formula & system & functional & remark & result \\
\hline
substitutional Mg on Ge or Si sites at the Ge/Si(111) interface & sheet concentration of 1.95×10¹⁴ atoms/cm² & r2SCAN & - & relative energy when substituting for Si in the bulk-like region of Si (main interface site = 0) 0.96 eV; energy change on moving the solute from the main interface site to a substitutional site in the 6th Si atomic layer 0.97 eV; ΔE (substituting for Si in Si atomic layer 3, relative to the main interface site) 0.90 eV; dopant energy on the Si lattice site in the second Si atomic layer from the interface, relative to the primary interface site 0.89 eV; energy on the substitutional site in the first atomic layer of Si relative to the main interface site 0.69 eV; energy on the substitutional site in the first atomic layer of Ge relative to the main interface site 0.17 eV \\
C_Si substitutional defect at the Si(111)-SiO₂ interface, graded-interface model & sheet concentration of 1.95×10¹⁴ atoms/cm² & HSE06 & energies inside the oxide are probably several eV too high; an idealized interface; this method failed its lab check & relative energy when substituting for Si in the bulk-like region of Si (main interface site = 0) 0.37 eV; ΔE (substituting for Si in Si atomic layer 3, relative to the main interface site) 0.02 eV; dopant energy on the Si lattice site in the second Si atomic layer from the interface, relative to the primary interface site 0.00 eV; E(Si site, bulk SiO₂) − E(main interface site) 4.26 eV \\